CaPtZnAl2 (I4mm, no. 107)
functional: r2SCAN-L
volume of the unit cell (Z = 2): 190.3 Å³

RuRhAl2 (Fm-3m, no. 225)
functional: DFT (r2SCAN)
cell volume: 210.8 Å³
number of formula units Z: 4

Zn2GaAl2 (P2/m, no. 10)
functional: DFT (PBEsol)
remark: doubtful: it relaxed to a cell whose proportions differ from the given one's by over 8%
conventional cell volume: 82.16 Å³
number of atoms in the cell: 5
volume per atom: 16.43 Å³

Mo2Co3Pt3 (P-4m2)
functional: DFT (PBE)
volume of the conventional unit cell: 109.7 Å³
number of formula units Z: 1

InBNP (P3m1, no. 156)
functional: rev-vdW-DF2
unit-cell volume: 110.5 Å³
number of formula units Z: 2

In2GaAl2N5 (I-4m2, no. 119)
functional: PET-OMat-S+D3(BJ) (machine-learned potential)
cell volume V: 251.6 Å³
number of formula units Z: 2
volume per atom: 12.58 Å³

HfZrSe4 (C2/m)
functional: DFT (LDA)
volume of the conventional unit cell: 282.7 Å³
number of atoms in the cell: 12

ZrPd4Zn5 (P4/mmm)
functional: DFT (PBEsol)
unit-cell volume: 144.9 Å³
number of formula units Z: 1
volume per atom: 14.49 Å³

As2Te3 (C2/m, no. 12)
functional: RPBE+D3
volume of the unit cell: 597.0 Å³
number of atoms in the cell: 20

Mg16Zn8PoSe15S8 (P1, no. 1)
functional: r2SCANh
cell volume: 1158 Å³
number of formula units Z: 1
volume per atom: 24.12 Å³

BaMnAs2O8 (C2/m, no. 12)
functional: r2SCAN+rVV10
remark: not the ground state
unit cell volume: 327.6 Å³
number of atoms in the cell: 24
volume per atom: 13.65 Å³

Cd3PbS3Se (P4/mmm, no. 123)
functional: vdW-DF2
cell volume (8 atoms): 202.8 Å³

L12 ScAl3
functional: r2SCANh
unit-cell volume: 68.04 Å³
number of atoms in the cell: 4

Mg2HgSSe2 (Cmc21, no. 36)
functional: MACE-MPA-0 (machine-learned potential)
unit cell volume (Z = 4): 650.9 Å³

HfSe2 (Pca21)
functional: PBEsol0
unit cell volume: 266.2 Å³
number of formula units Z: 4

Fe6CoPt2Ni3 (P4mm, no. 99)
functional: DFT (PBEsol)
conventional cell volume (12 atoms): 141.3 Å³
volume per atom: 11.78 Å³

GaInAsSb (R3m, no. 160)
functional: DFT (LDA)
unit cell volume (hexagonal axes, 12 atoms): 336.4 Å³
volume per atom: 28.03 Å³

Ca4BiTe2Br (I4/mmm, no. 139)
functional: hybrid DFT (HSE06)
unit-cell volume: 518.9 Å³
number of formula units Z: 2

W2IrCu (I4/mmm)
functional: DFT (r2SCAN)
unit cell volume (Z = 2): 115.0 Å³

NiLi8 (I4/mmm, no. 139)
functional: DFT (r2SCAN)
volume of the conventional unit cell: 303.8 Å³
number of formula units Z: 2

HfTi2TaO8 (Imm2, no. 44)
functional: DFT (PBEsol)
unit cell volume (24 atoms): 270.2 Å³

ordered RaI0.5Br3.5 (P1, no. 1)
functional: DFT (r2SCAN)
unit cell volume: 372.8 Å³
number of atoms in the cell: 10

Ti4IrAu (P4/mmm, no. 123)
functional: DFT (PBEsol)
volume of the unit cell (Z = 1): 94.68 Å³

CdZrCSe (P3m1)
functional: r2SCAN+SOC
unit cell volume (4 atoms): 91.42 Å³

TlCuBiCl6 (C2, no. 5)
functional: hybrid DFT (HSE06)
unit cell volume: 577.7 Å³
number of formula units Z: 2

MgO
functional: DFT (PBE)
conventional cell volume: 76.60 Å³
number of formula units Z: 4
volume per atom: 9.575 Å³

BiO(IO3) (Pca21, no. 29)
functional: r2SCAN+rVV10
unit cell volume (24 atoms): 353.0 Å³

Ta2MoWN2 (P4mm, no. 99)
functional: DFT (PBEsol)
volume of the conventional unit cell: 73.35 Å³
number of atoms in the cell: 6
volume per atom: 12.22 Å³

HfTaW2Ge2 (P4mm, no. 99)
functional: hybrid DFT (HSE06)
volume of the unit cell: 100.5 Å³
number of formula units Z: 1

BaP2TeO8 (C2/m, no. 12)
functional: DFT (r2SCAN)
unit cell volume: 359.0 Å³
number of atoms in the cell: 24

Sr2CN2F2 (P-3m1, no. 164)
functional: r2SCAN+D3(BJ)
cell volume V (Z = 1): 116.5 Å³

Fe3Ge (Pm-3n, no. 223)
functional: hybrid DFT (HSE06)
unit-cell volume (Z = 2): 102.1 Å³